Calculated properties

compound; space group; system; theory; result
hexagonal zirconium(II) oxide; P-62m; +3.6% [0001]/[1-100] shear strain; DFT-PBEsol; lowest zone-center optical phonon frequency (negative if imaginary) 188.2 cm^-1
cubic Co2ZnGe; Fm-3m; -; DFT-r2SCAN; "bare Drude plasma energy 4.63 eV; position of the lowest plasmon resonance 20.38 eV; solar absorptance at zero transmittance 48 %; daylight transmission at 10 nm thickness 27 %; avg. Im ε_inter for λ from 800 to 2500 nm 21"
monoclinic Ba2CoRuO6; C2/m; (110) surface, terminated by half a layer of Co, with Ba beneath, from the bulk band edges; r²SCAN+U; surface ionization potential (IP) 4.0 eV
LaCdIn2Al4; P4/mmm; -; HSE12s; DOS within ~0.2 eV of EF 0.315 states/eV per atom